Computed values

r2SCAN+rVV10 with HSE06 band edges gives a rhombohedral lithium niobate (11-20)/monoclinic zinc pyrovanadate (111) heterostructure a barrier height for holes going from LiNbO3 to Zn2V2O7 of -0.46 eV and a barrier height for electrons going from Zn2V2O7 to LiNbO3 of 1.12 eV.
r2SCAN+rVV10 with HSE06 band edges gives a rhombohedral Ba2PCl (0001)/cubic lithium sulfide (111) heterostructure a barrier height for holes going from Ba2PCl to Li2S of 1.03 eV and a barrier height for electrons going from Li2S to Ba2PCl of -1.48 eV.
r2SCAN+rVV10 with HSE06 band edges gives a trigonal lanthanum oxide (0001)/cubic gallium arsenide (111)B heterostructure a barrier height for holes going from La2O3 to GaAs of -2.29 eV and a barrier height for electrons going from GaAs to La2O3 of 1.68 eV.
r2SCAN+rVV10 with HSE06 band edges predicts that R-3m LaCuO2(01-12) on P63mc CdSe(10-10) has a barrier height for holes going from LaCuO2 to CdSe of -0.179 eV and a barrier height for electrons going from CdSe to LaCuO2 of 2.18 eV.
r2SCAN+rVV10 with HSE06 band edges predicts that a cubic lead sulfide (110)/trigonal silica (01-11) heterostructure has a barrier height for holes going from PbS to SiO2 of 3.98 eV.
r2SCAN+rVV10 predicts that I-42d AgAlS2(110) on I-42d AgGaS2(110), fit 3 (remark: this method missed its lab check) has a barrier height for holes going from AgAlS2 to AgGaS2 of -0.28 eV and a barrier height for electrons going from AgGaS2 to AgAlS2 of 0.67 eV.
r2SCAN+rVV10 with HSE06 band edges gives R-3m GaGeTe(0001) on P-421m BaSe3(100) a barrier height for holes going from GaGeTe to BaSe3 of 0.954 eV and a barrier height for electrons going from BaSe3 to GaGeTe of -0.0997 eV.
r2SCAN+rVV10 with HSE06 band edges predicts that an orthorhombic Bi2GeO5 (100)/orthorhombic Ge2ON2 (110) heterostructure has a barrier height for holes going from Bi2GeO5 to Ge2ON2 of 0.0831 eV and a barrier height for electrons going from Ge2ON2 to Bi2GeO5 of -0.843 eV.
r2SCAN+rVV10 with HSE06 band edges gives Ima2 Ba2In2O5(100) on Pm-3m KMnF3(100) a barrier height for holes going from Ba2In2O5 to KMnF3 of 1.12 eV and a barrier height for electrons going from KMnF3 to Ba2In2O5 of -1.78 eV.
r2SCAN+rVV10 with HSE06 band edges predicts that a rhombohedral indium monoselenide (0001)/tetragonal praseodymium oxytelluride (101) heterostructure (remark: 4f levels left out) has a barrier height for holes going from InSe to Pr2O2Te of -1.63 eV and a barrier height for electrons going from Pr2O2Te to InSe of -2.76 eV.
r2SCAN+rVV10 with HSE06 band edges predicts that a cubic strontium fluoride (111)/trigonal tin disulfide (0001) heterostructure has a barrier height for holes going from SrF2 to SnS2 of -1.96 eV and a barrier height for electrons going from SnS2 to SrF2 of 4.83 eV.
r2SCAN+rVV10 gives a tetragonal cadmium tin arsenide (110)/cubic copper(I) iodide (110) heterostructure (remark: not checked against measurements) a barrier height for holes going from CdSnAs2 to CuI of -0.31 eV and a barrier height for electrons going from CuI to CdSnAs2 of -1.84 eV.
r2SCAN+rVV10 with HSE06 band edges predicts that a skutterudite cobalt triantimonide (110)/chalcopyrite copper indium telluride (110) heterostructure has a barrier height for holes going from CoSb3 to CuInTe2 of 0.37 eV.
r2SCAN+rVV10 with HSE06 band edges gives P63/mmc MoTe2(0001) on I-42d CuBSe2(110) a barrier height for holes going from MoTe2 to CuBSe2 of 0.48 eV and a barrier height for electrons going from CuBSe2 to MoTe2 of -0.65 eV.
r2SCAN+rVV10 with HSE06 band edges predicts that P-4m2 CdZnTe2(100) [zincblende (110)] on P-4m2 Si3Ge(112) [diamond structure (110)] has a barrier height for holes going from CdZnTe2 to Si3Ge of -0.71 eV and a barrier height for electrons going from Si3Ge to CdZnTe2 of -0.01 eV.
r2SCAN+rVV10 with HSE06 band edges gives a monoclinic manganese phosphorus trisulfide (001)/hexagonal molybdenum ditelluride (0001) heterostructure a barrier height for holes going from MnPS3 to MoTe2 of -1.74 eV and a barrier height for electrons going from MoTe2 to MnPS3 of 0.0409 eV.
r2SCAN+rVV10 with HSE06 band edges predicts that Pm-3m BaSnO3(100) on I41/a BaMoO4(001) has a barrier height for holes going from BaSnO3 to BaMoO4 of 1.44 eV and a barrier height for electrons going from BaMoO4 to BaSnO3 of -1.50 eV.
r2SCAN+rVV10 gives a tetragonal copper gallium diselenide (110)/cubic gallium phosphide (110) heterostructure a barrier height for holes going from CuGaSe2 to GaP of 0.46 eV.
r2SCAN+rVV10 with HSE06 band edges predicts that a cubic barium fluoride (110)/orthorhombic MgTe2O5 (110) heterostructure, fit 2 has a barrier height for holes going from BaF2 to MgTe2O5 of -3.29 eV and a barrier height for electrons going from MgTe2O5 to BaF2 of 2.27 eV.
r2SCAN+rVV10 with HSE06 band edges gives an orthorhombic palladium disulfide (001)/cubic thallium bromide (100) heterostructure a barrier height for holes going from PdS2 to TlBr of -0.23 eV and a barrier height for electrons going from TlBr to PdS2 of -1.17 eV.
r2SCAN+rVV10 with HSE06 band edges gives Fm-3m PbSe(111) on Pmna PdP2O6(210) a barrier height for holes going from PbSe to PdP2O6 of 1.67 eV and a barrier height for electrons going from PdP2O6 to PbSe of -1.97 eV.
r2SCAN+rVV10 with HSE06 band edges gives a monoclinic Mg3P2O8 (011)/silica (100) (I-42d) heterostructure a barrier height for holes going from Mg3P2O8 to SiO2 of 0.635 eV and a barrier height for electrons going from SiO2 to Mg3P2O8 of 0.0517 eV.
r2SCAN+rVV10 with HSE06 band edges predicts that an orthorhombic perovskite sodium magnesium fluoride (010)/hafnium oxide (010) (Pbca) heterostructure has a barrier height for holes going from NaMgF3 to HfO2 of -2.72 eV and a barrier height for electrons going from HfO2 to NaMgF3 of 0.878 eV.
r2SCAN+rVV10 with HSE06 band edges predicts that a trigonal silica (10-10)/monoclinic bismuth vanadate (010) heterostructure has a barrier height for holes going from SiO2 to BiVO4 of -1.48 eV and a barrier height for electrons going from BiVO4 to SiO2 of 3.24 eV.
r2SCAN+rVV10 with HSE06 band edges predicts that a tetragonal AlGaAs2 (100) [zincblende (110)]/orthorhombic gold(III) oxide (110) heterostructure has a barrier height for holes going from AlGaAs2 to Au2O3 of 0.827 eV.
r2SCAN+rVV10 with HSE06 band edges gives a tetragonal barium orthoplumbate (001)/trigonal GST (0001) heterostructure a barrier height for holes going from Ba2PbO4 to Ge2Sb2Te5 of -1.85 eV and a barrier height for electrons going from Ge2Sb2Te5 to Ba2PbO4 of 0.231 eV.
r2SCAN+rVV10 with HSE06 band edges predicts that Fm-3m PbS(100) on Ibam SiS2(010) has a barrier height for holes going from PbS to SiS2 of 2.61 eV.
r2SCAN+rVV10 with HSE06 band edges gives a rhombohedral thallium bismuth sulfide (0001)/cubic cadmium sulfide (111)A heterostructure a barrier height for holes going from TlBiS2 to CdS of 0.99 eV.
r2SCAN+rVV10 with HSE06 band edges gives a tetragonal Na2HgO2 (110)/orthorhombic germanium monosulfide (100) heterostructure a barrier height for holes going from Na2HgO2 to GeS of -1.87 eV and a barrier height for electrons going from GeS to Na2HgO2 of -0.773 eV.
r2SCAN+rVV10 with HSE06 band edges predicts that a hexagonal InGaO3 (11-20)/monoclinic alumina (100) heterostructure has a barrier height for holes going from InGaO3 to Al2O3 of -0.26 eV and a barrier height for electrons going from Al2O3 to InGaO3 of -3.60 eV.
r2SCAN+rVV10 with HSE06 band edges gives F-43m ZnS(110) on R-3m B6As(10-11) a barrier height for holes going from ZnS to B6As of -0.686 eV and a barrier height for electrons going from B6As to ZnS of -0.673 eV.
r2SCAN+rVV10 with HSE06 band edges gives an orthorhombic antimony trisulfide (100)/cubic YNiBi (110) heterostructure a barrier height for holes going from Sb2S3 to YNiBi of -1.10 eV and a barrier height for electrons going from YNiBi to Sb2S3 of 0.47 eV.